Formula, Space group, Method, Remark, Result
GeC, R3m, GAM, -, "cell volume (hexagonal axes, Z = 27) 655.2 Å³"
Pd-Ag-Au compound PdAg2Au6, C2/m, r2SCAN, -, unit cell volume 318.8 Å³; number of atoms in the cell 18
Sr-Au compound Sr3Au11, Immm, r2SCAN, -, volume of the unit cell 623.8 Å³; number of formula units Z 2
Rh-Ni-Pd-Zn compound Rh4NiPdZn6, I4/mmm, PBEsol, -, unit cell volume (24 atoms) 311.1 Å³
Ca9Sn3O2 (calcium tin oxide), P-3m1, r2SCAN, -, unit cell volume (14 atoms) 348.9 Å³
C4H6CuO5, Pmn2_1, r²SCAN+rVV10, -, unit cell volume 278.7 Å³; number of formula units Z 2
rock-salt cadmium(II) oxide, -, PBE, -, unit cell volume 108.0 Å³; number of formula units Z 4; volume per atom 13.50 Å³
Cu8Al, I4/mmm, optPBE-vdW, -, volume of the unit cell 223.3 Å³; number of formula units Z 2
BaAg2Ge3 (barium silver germanide), P6/mmm, r2SCAN, -, unit cell volume (Z = 1) 134.1 Å³
Ca2Ge7O16, P-4b2, r2SCAN, -, unit cell volume 601.5 Å³; number of atoms in the cell 50
AlPO4 (aluminum orthophosphate), P2_1, MACE-MPA-0 (machine-learned potential), -, unit cell volume (12 atoms) 196.4 Å³
Ba3Gd2MoO9 (barium gadolinium molybdenum oxide), C2/c, r2SCAN, -, volume of the conventional unit cell (Z = 4) 946.2 Å³; volume per atom 15.77 Å³
PbSn2ZnTe4 (lead tin zinc telluride), C2/m, PBEsol, -, unit cell volume 469.8 Å³; number of formula units Z 2
MgAl2B6, R-3m, BEEF-vdW, -, unit cell volume (hexagonal axes) 235.7 Å³; number of atoms in the cell 27
NbMoS4 (niobium molybdenum sulfide), Pm, rev-vdW-DF2, -, unit cell volume 110.2 Å³; number of atoms in the cell 6
CCl4, P21/c, r²SCAN+rVV10, -, cell volume V (20 atoms) 480.4 Å³; volume per atom 24.02 Å³
TlCoCrO6, P312, SOGGA, -, volume of the unit cell 96.50 Å³; number of formula units Z 1; volume per atom 10.72 Å³
Mo-Cr-Rh compound MoCr2Rh5, I4/mmm, r2SCAN, -, unit cell volume (Z = 2) 220.5 Å³
Cd3Zn3Te2S2Se2, Cm, BEEF-vdW, -, cell volume (24 atoms) 669.2 Å³
Ga7PAs4Sb2, R3m, GFN1-xTB (tight binding), -, "unit-cell volume (hexagonal axes, Z = 3) 1059 Å³"
Sb2Te3 (antimony tritelluride), R-3m, PBE+D3(BJ), -, "unit cell volume (hexagonal axes, 15 atoms) 472.1 Å³"
CdSnF6 (cadmium tin fluoride), R-3, r2SCAN, -, cell volume (hexagonal axes) 359.5 Å³; number of atoms in the cell 24
OsCl4 (osmium tetrachloride), Cmmm, r2SCAN, -, unit cell volume (Z = 2) 251.4 Å³
B3 beryllium selenide, -, r²SCAN+rVV10, -, unit-cell volume (8 atoms) 136.5 Å³
Ni7FeO8, I4/mmm, r²SCAN+U, -, unit-cell volume 297.0 Å³; number of formula units Z 2
Ru-Ga compound Ru8Ga, I4/mmm, r2SCAN, -, unit-cell volume (18 atoms) 246.3 Å³
MgNi3, P63/mmc, EAM (force field), doubtful: it relaxed to a cell whose proportions differ from the given one's by over 8%, unit cell volume (Z = 2) 119.2 Å³
CsYCd2Se4, P3m1, r2SCAN, -, unit cell volume (Z = 1) 246.5 Å³
Cs2AgAlAs2, Ibam, r2SCAN, -, cell volume 710.9 Å³; number of formula units Z 4
LuCuSnS3 (lutetium copper tin sulfide), Cmcm, r2SCAN, -, volume of the conventional unit cell (24 atoms) 491.5 Å³
Ti3Mo2Ge3C8, P3m1, BEEF-vdW, -, unit cell volume (16 atoms) 206.9 Å³
Ca-Mg-La-Ag compound CaMgLaAg, P4mm, PBEsol, -, volume of the conventional unit cell (Z = 1) 110.1 Å³